r2SCAN meta-GGA gives cubic MgCd₃S₄ (P4̄3m) a conventional cell volume (8 atoms) of 197.4 Å³ and a volume per atom of 24.67 Å³.